{"formula": "rock-salt neodymium monosulfide (100)/tetragonal Ba3TiS5(001) interface", "xc": "r2SCAN+rVV10", "shortest distance across [Å]": 2.71, "interface dipole [eV]": 0.54}
{"formula": "C2/m CoGe(001) on Pbca PdS2(001)", "xc": "r2SCAN+rVV10", "shortest distance across [Å]": 2.09, "interface dipole [eV]": -1.02}